Computed values

Mo2CoRu (space group I4/mmm)
functional: r2SCAN
largest local spin moment inside an integration sphere: 1.12 μ_B

Aurivillius-phase Bi2W2O9 (space group No. 60), Vac(Bi) center
functional: r2SCAN with HSE06 band edges
remark: further charges may be stable
(2+/+) level relative to the valence band maximum: 0.90 eV
(2+/+) level's depth below the conduction band minimum: 2.67 eV
(+/3-) level relative to the valence band maximum: 1.29 eV
(+/3-) level's depth below the conduction band minimum: 2.28 eV

CaZr2N3 (space group I4/mmm), (001) surface
functional: PBEsol
surface energy σ: 1.04 J/m2

Zr2CrFe3 (space group P63/mmc)
functional: r2SCAN
first-neighbor distance r(Fe–Fe): 2.47 Å
nearest-neighbour Cr–Fe distance: 2.54 Å
nearest-neighbour Zr–Cr distance: 2.94 Å

orthorhombic B10N8AsP (space group No. 21)
functional: HSE06
theoretical minimum direct band gap: 1.609 eV

In2Sb3 (space group R-3m)
functional: r2SCAN+rVV10
theoretical bandgap energy: 0.00 eV

hexagonal tungsten sulfoselenide (space group No. 187), W-site vanadium, at (0, 0, 0), Wyckoff 1a
functional: r2SCAN+rVV10 with HSE06 band edges
remark: further charges may be stable
(0/-) level relative to the valence band maximum: 0.09 eV
(0/-) level's depth below the conduction band minimum: 1.09 eV

orthorhombic NiCuSn (space group No. 74), at a pressure of 4.5 GPa
functional: HSE06
density of electronic states g(E) within roughly 0.2 eV on either side of the Fermi level: 0.327 states/eV per atom

tetragonal CaCo2As2 (space group No. 139)
functional: r2SCAN
highest phonon frequency ω_max: 280 cm⁻¹
arithmetic mean of the phonon frequencies: 187 cm⁻¹
Debye temperature from the first moment of the phonon density of states: 358 K
largest gap in the vibrational density of states (VDOS): 0 cm⁻¹
vibrational energy at 0 K: 34.7 meV atom⁻¹
constant-volume specific heat capacity at 298 K: 0.376 kJ/(kg K)

C19H20O (space group Cmc21)
functional: r2SCAN+rVV10
conduction-band effective mass along c: 5.1 m_0

KBi2 (space group Fd-3m)
functional: r2SCAN+rVV10
orbital-resolved DOS at EF for Bi 6s (eV⁻¹ per Bi atom): 0.030
orbital-resolved DOS at EF for Bi 6p (eV⁻¹ per Bi atom): 0.51

trigonal CsYCdBr6 (space group No. 149)
functional: r2SCAN+rVV10
E_above_hull: 46 meV atom⁻¹
E_coh: 3.45 eV per atom
density: 3.80 g/cc

Y3Co3Al (space group Cmcm), (100) surface, ending in Y3Co3Al over Y3Co3Al
functional: r2SCAN
surface energy σ: 1.46 J/m2

tetragonal BeCu2Cl4 (space group No. 121), at a pressure of 4 GPa
functional: HSE03
frequency of the lowest Γ-point optical mode (negative values denote imaginary frequencies): 59.56 cm⁻¹

junction between In0.8125Al0.125Ga0.0625As and AlSb, pseudomorphic on In0.875Al0.125As(001)
functional: HSE06 + SOC
conduction band lineup (second layer measured from the first layer): 1.12 eV
valence band lineup (first layer measured from the second layer): -0.350 eV
theoretical Eg(first layer): 0.559 eV
theoretical Eg(second layer): 1.33 eV

HoMn2 (space group P63/mmc)
functional: r2SCAN
largest local spin moment inside an atomic sphere, neglecting 4f moments: 3.85 μ_B
energy of the lowest competing magnetic order relative to the lowest altermagnetic order: -178 meV per magnetic atom

hexagonal NdP3O9·3H2O (space group No. 174)
functional: HSE06
remark: 4f levels left out
theoretical minimum vertical gap between the valence and conduction bands: 7.65 eV

tetragonal NbNi4IrCuTe2 (space group No. 119)
functional: r2SCAN
atomic volume: 16.7 A^3/atom

tetragonal ZrNbNi2Ge4 (space group No. 99)
functional: r2SCAN
optical dielectric constant (real part, 633 nm): 2.9
ε2 at 633 nm: 25

orthorhombic NbSi (space group No. 63)
functional: r2SCAN
400–700 nm absorption cross section per volume of a sphere in water in the small-particle limit: 14 μm²/μm³
700–1350 nm absorption cross section per volume of a sphere in water in the small-particle limit: 5.5 μm²/μm³

triclinic tellurium dioxide (space group No. 2), at a temperature of 300 K
functional: r2SCAN+rVV10
median speed of the phonons responsible for heat conduction along the hardest heat-flow direction: 1.5 km/s
median τph (heat carriers, lowest-κ direction): 16 ps

monoclinic Hg3PI3 (space group No. 6)
functional: PET-OMAD-S (machine-learned potential)
polycrystalline shear modulus in the Voigt-Reuss-Hill approximation: 5.82 GPa
modulus of elasticity (Hill average): 15.65 GPa
Poisson's ratio from the Hill-averaged bulk and shear moduli: 0.344
isotropic aggregate VP: 1.897 km/s
polycrystalline transverse sound velocity: 0.925 km/s
Debye temperature from elastic constants: 94.28 K

BaAg(CO3)2 (space group C2/c)
functional: r2SCAN
electron DOS mass mde: 4.9 m_0
Nc at 300 K: 2.7e+20 cm⁻³
energy offset of the next same-spin conduction band: 0.00 eV
effective hole mass: 4.3 m_0
hole DOS effective mass: 6.1 m_0
effective density of states in the valence band at 300 K: 3.8e+20 cm⁻³

film of NaAlF4(010) on K2S(110)
functional: r2SCAN+rVV10 with HSE06 band edges
valence band lineup (film measured from the substrate): -5.50 eV
conduction band lineup (film measured from the substrate): 0.43 eV

orthorhombic BaCu3O4 (space group No. 65), As(Cu) center (site 2 of 2), 1/12 substitution
functional: PBEsol
remark: doubtful: the moment doesn't fit the electron count, so bands are partly filled on this k-mesh
density of electronic states g(E) within roughly 0.4 eV on either side of the Fermi level: 0.308 states/eV per atom
degree of spin polarisation around EF: -2.06 %
total magnetization of the cell: 0.984 μ_B
maximum site-projected spin moment: 0.357 μ_B

cubic V3Te (space group No. 223)
functional: r2SCAN
atomic volume: 14.6 A^3/atom

Sr(001)/diamond-type C(110) interface
functional: r2SCAN+rVV10
remark: this method failed its lab check
work of interfacial separation per unit area: 2.37 J/m2
work of adhesion (capped at twice the metal surface energy): 0.84 J/m2
equilibrium wetting angle θeq: 0 deg

Ca2MnPt4Ge3 (space group P-4m2)
functional: r2SCAN
magnitude of CQ(Mn): 12.1 MHz
maximum manganese nuclear quadrupole resonance (NQR) frequency: 3.64 MHz

cubic InNbCu4 (space group No. 216)
functional: r2SCAN
frequency of the lowest Γ-point optical mode (negative values denote imaginary frequencies): 96.38 cm⁻¹

tetragonal Cr8Ru (space group No. 139)
functional: r2SCAN
density of electronic states g(E) within roughly 0.2 eV on either side of the Fermi level: 0.872 states/eV per atom
polycrystalline shear modulus in the Voigt-Reuss-Hill approximation: 134.8 GPa
modulus of elasticity (Hill average): 349.1 GPa
C11: 506.8 GPa
C12: 177.9 GPa
C13: 164.5 GPa

tetragonal La2YAg5 (space group No. 139)
functional: r2SCAN
EFG tensor eigenvalue Vzz for La: -10.3 ×10²¹ V/m²
EFG asymmetry parameter η at the La site: 0.00
magnitude of CQ(La): 51.2 MHz
maximum lanthanum nuclear quadrupole resonance (NQR) frequency: 11.0 MHz
EFG tensor eigenvalue Vzz for Y: -1.46 ×10²¹ V/m²
EFG asymmetry parameter η at the Y site: 0.00

orthorhombic Ta4W3Fe (space group No. 47)
functional: r2SCAN
Ta 5d PDOS per atom integrated over occupied states: 4.0
barycentre of the filled part of the Ta 5d band referenced to the Fermi energy: -2.37 eV
W 5d PDOS per atom integrated over occupied states: 5.0
barycentre of the filled part of the W 5d band referenced to the Fermi energy: -2.21 eV
Fe 3d PDOS per atom integrated over occupied states: 6.8
barycentre of the filled part of the Fe 3d band referenced to the Fermi energy: -2.00 eV